[r²SCAN+rVV10] CsZnI3 in Cmc21: formation energy = -1.15 eV per atom